DFT results

| compound | space group | theory | result |
|---|---|---|---|
| CaSeO$_4$ | P2$_1$/c | r2SCAN meta-GGA | cell volume V (24 atoms) 342.7 Å³ |
| CaZnGe | P-6m2 | MACE-MPA-0 (machine-learned potential) | unit cell volume (9 atoms) 199.7 Å³ |
| Li$_6$S$_2$Se | I4/mmm | DFT (PBEsol) | unit cell volume 285.5 Å³; number of formula units Z 2 |
| alpha-Y | - | r2SCAN+rVV10 | cell volume (2 atoms) 66.13 Å³ |